First-principles data

At the DFT-r2SCAN level, Zr₃FePd₁₂ (P4/mmm, No. 123) shows a unit-cell volume (16 atoms) of 249.8 Å³ and a volume per atom of 15.61 Å³.
According to DFT-PBEsol, Zr₂TiNbSi₄ (Pm, No. 6) has a unit-cell volume of 128.5 Å³ and a number of atoms in the cell of 8.
According to PET-OMat-S (machine-learned potential), Li4MnNiGe2S8 (Amm2) has a unit-cell volume (Z = 2) of 644.3 Å³.
According to LDA+U, LaPd3B (Pm-3m) has a unit-cell volume of 80.08 Å³, a number of formula units Z of 1 and a volume per atom of 16.02 Å³.